Within r2SCAN+rVV10, Sb$_{19}$S$_{81}$ glass (at.%) (remark: a learned potential made the glass) is found to have a phonon contribution to the entropy at room temperature of 4.17 k_B per atom and a ZPE of 38.0 meV atom⁻¹.
non-crystalline Fe$_{65}$B$_{35}$ (at.%) was studied in r²SCAN (remark: a learned potential made the glass), where its phonon contribution to the entropy at room temperature equals 2.55 k_B per atom and its ZPE equals 60.1 meV atom⁻¹.